First-principles data

ZnCr2TcO6 in R3 by r2SCAN+U => magnetic moment 3.0 μB per formula unit
RuOsBeO in P3m1 by r²SCAN => magnetic moment 0.00 μB per formula unit
HgO in C2/c by rev-vdW-DF2 => magnetic moment 0.00 μB per formula unit
RaCd30SeS30 in R-3 by r2SCANh => total spin moment 0.00 μB per formula unit
Y2ScTiO6 in R-3 by B1WC (remark: another spin order may be lower) => net magnetic moment 1.0 μB/formula unit
CsCa2H5 in I4/mcm by r²SCAN => total spin moment 0.00 μB/formula unit
BaSn3O4 in P21/c by r2SCAN+rVV10 => total spin moment 0.00 μB/formula unit
MnS2 in Fmm2 by rev-vdW-DF2 (remark: another spin order may be lower) => total magnetic moment 1.01 μB/formula unit
Ta2V4O9 in P3c1 by r2SCAN+U => total spin moment per formula unit 0.00 μB
Mn4Ni3CuP4 in P-43m by r²SCAN => magnetic moment 17.00 μB/formula unit
VMnIn2 in F-43m by LDA (remark: doubtful; another spin order may be lower) => net moment per formula unit 0.53 μB
PbZrO4 in P21212 by r²SCAN => magnetic moment per formula unit 0.00 μB
NaSrBiO3 in P21/c by r2SCAN+rVV10 => net magnetic moment 0.00 μB per formula unit
Sr4PtAs2 in I-42d by r2SCAN+rVV10 => net magnetic moment 0.00 μB per formula unit
Na2MnGe2Se6 in I4/mcm by rVV10 (remark: in its own antiferromagnetic order) => magnetic moment 0.00 μB per formula unit
Sr4Ga2HfWO12 in P4/m by r²SCAN => total spin moment 0.00 μB/formula unit